Computed values

Q: What does DFT-r2SCAN give for cubic PaIr3Be [Pm-3m]?
A: The mass density is 17.55 g/cm^3, the cohesion energy is 6.90 eV per atom and the DOS at the Fermi level is 0.27 per eV per atom.

Q: What does r2SCANh give for K3Na3Lu8O15 [C2/m]?
A: The mass density is 7.34 g/cm^3 and the formation energy with respect to competing phases is 44 meV atom⁻¹.

Task: estimate the DFT-r2SCAN result for tetragonal LiAlO2 [I-42d].
Answer: mass density 2.72 g/cm^3, formation energy with respect to competing phases 30 meV atom⁻¹ and cohesion energy 5.65 eV per atom
As measured, LiAlO2 (γ, P41212) has a density of 2.55 g/cm³.

Q: What does r2SCAN+U give for tetragonal TaMoO4 [I4_1md]?
A: The mass density is 7.85 g/cm^3.

Task: estimate the DFT-PBE result for t-BaSnF4.
Answer: mass density 4.79 g/cm^3, formation energy with respect to competing phases 3 meV atom⁻¹ and cohesion energy 4.70 eV per atom
Measurements on it find a density of 5.15 g/cm³ (tetragonal, X-ray density).

Q: What does DFT-PBE give for ZrO2 [I4/mmm]?
A: The mass density is 6.86 g/cm^3, the formation energy with respect to competing phases is 902 meV atom⁻¹, the cohesion energy is 6.67 eV per atom and the DOS at the Fermi level is 0.31 per eV per atom.
In the lab, ZrO2 (phase not stated) shows a density of 6 g/cm³ (commercial gauge block ceramic) and a cohesive energy of 7.573 eV per atom (heats of formation).

Task: estimate the DFT-r2SCAN result for rhombohedral CoTi3S6 [R-3].
Answer: mass density 3.82 g/cm^3, formation energy with respect to competing phases -5 meV atom⁻¹, cohesion energy 5.06 eV per atom and DOS at the Fermi level 0.39 per eV per atom

Task: estimate the DFT-r2SCAN result for RbBH4 [F-43m].
Answer: mass density 1.72 g/cm^3, formation energy with respect to competing phases 19 meV atom⁻¹ and cohesion energy 3.15 eV per atom
In experiments on RbBH4 (cubic, Fm-3m), the density is 1.92 g/cm³.